PET-OMat-S (machine-learned potential) gives Cu2O (Pn-3m) a unit cell volume (6 atoms) of 78.56 Å³.
r2SCAN meta-GGA predicts that SiTiZr (P4/nmm) has a unit cell volume (6 atoms) of 106.3 Å³.
r2SCAN meta-GGA predicts that CoNiZn₂ (P4/mmm) has a unit cell volume (Z = 1) of 47.52 Å³.
DFT-LDA gives Al₂Ga₃Ru (R3̄m) a unit cell volume (hexagonal axes) of 271.5 Å³ and a number of atoms in the cell of 18.
r2SCAN meta-GGA gives SrCa (Pm-3m) a unit cell volume of 99.61 Å³ and a number of formula units Z of 1.
DFT (PBEsol) gives Al₂NP (R3m) a unit cell volume (hexagonal axes, Z = 6) of 359.3 Å³ and a volume per atom of 14.97 Å³.
DFT-LDA gives ZnGa2Te2Se2 (C2) a unit cell volume (14 atoms) of 365.3 Å³.
r2SCAN+rVV10 predicts that Tl3AlCl6 (Cmc21) has a unit cell volume of 1289 Å³ and a number of atoms in the cell of 40.